- Ag1 Cr2 S4 [No. 227]: r2SCAN one-dimensional rms displacement of Ag atoms at 298 K 0.107 Å, one-dimensional rms displacement of Cr atoms at 298 K 0.093 Å, one-dimensional rms displacement of S atoms at 298 K 0.093 Å
- Al1 Ba2 O5 Y1 [No. 14]: r2SCAN one-dimensional rms displacement of Ba atoms at 298 K 0.092 Å, one-dimensional rms displacement of Y atoms at 298 K 0.069 Å, one-dimensional rms displacement of Al atoms at 298 K 0.067 Å, one-dimensional rms displacement of O atoms at 298 K 0.102 Å
- Gd4 O12 Zr3 [No. 2]: r2SCAN one-dimensional rms displacement of Gd atoms at 298 K 0.063 Å, one-dimensional rms displacement of Zr atoms at 298 K 0.061 Å, one-dimensional rms displacement of O atoms at 298 K 0.078 Å
- Mo1 N3 Y1 [No. 11]: r2SCAN one-dimensional rms displacement of Y atoms at 298 K 0.069 Å, one-dimensional rms displacement of Mo atoms at 298 K 0.061 Å, one-dimensional rms displacement of N atoms at 298 K 0.083 Å
- permingeatite (Cu3SbSe4): r2SCAN one-dimensional rms displacement of Cu atoms at 298 K 0.132 Å, one-dimensional rms displacement of Sb atoms at 298 K 0.101 Å, one-dimensional rms displacement of Se atoms at 298 K 0.109 Å
- hexagonal perovskite RbMgH3: r2SCAN one-dimensional rms displacement of Rb atoms at 298 K 0.115 Å, one-dimensional rms displacement of Mg atoms at 298 K 0.099 Å, one-dimensional rms displacement of H atoms at 298 K 0.162 Å
- B1 Fe1 Ta1 [No. 189]: r2SCAN one-dimensional rms displacement of Ta atoms at 298 K 0.046 Å, one-dimensional rms displacement of Fe atoms at 298 K 0.053 Å, one-dimensional rms displacement of B atoms at 298 K 0.065 Å
- Cu2 O5 Sr2 [No. 55]: r2SCAN one-dimensional rms displacement of Sr atoms at 298 K 0.078 Å, one-dimensional rms displacement of Cu atoms at 298 K 0.067 Å, one-dimensional rms displacement of O atoms at 298 K 0.095 Å